compound  symmetry  functional  result
rhombohedral Ag3Al  R-3m  r²SCAN  volume of the unit cell (hexagonal axes) 403.7 Å³; number of atoms in the cell 24
monoclinic GaAl4PAs4  Cm  HSE06  volume of the unit cell 448.5 Å³; number of formula units Z 2
BaPbZrNbO6  I4/mmm  MACE-MPA-0 (machine-learned potential)  volume of the unit cell (40 atoms) 585.5 Å³
cubic In4As3P  P-43m  LAK  volume of the unit cell (8 atoms) 232.8 Å³